{"compound": "As15 Ga16 I1", "space_group": "P3m1", "method": "r2SCANh", "conventional cell volume [Å³]": 744.6, "number of formula units Z": 1}
{"compound": "Ca2 Cl8 Pu1 Tl1", "space_group": "P2/m", "method": "r2SCAN+rVV10", "cell volume (12 atoms) [Å³]": 358.0}
{"compound": "In3Ga3P3SbAs2", "space_group": "Cm", "method": "GGA-PBEsol", "unit-cell volume (24 atoms) [Å³]": 599.0}
{"compound": "Mn1 N5 Nb4", "space_group": "R-3m", "method": "r²SCAN", "conventional cell volume (hexagonal axes, Z = 6) [Å³]": 630.6, "volume per atom [Å³]": 10.51}
{"compound": "tetragonal BaWO4", "method": "GGA-PBEsol", "cell volume V (Z = 4) [Å³]": 394.7}
{"compound": "cubic SrF2", "space_group": "Fm-3m", "method": "r²SCAN", "unit cell volume (12 atoms) [Å³]": 194.2, "volume per atom [Å³]": 16.18}
{"compound": "Co2 Cs3 K1 N7 W2", "space_group": "Cmcm", "method": "r²SCAN", "volume of the unit cell (Z = 4) [Å³]": 1229, "volume per atom [Å³]": 20.48}
{"compound": "O3 Sr1 Ti1", "space_group": "Amm2", "method": "DFT-LDA", "remark": "doubtful", "unit cell volume [Å³]": 115.1, "number of formula units Z": 2}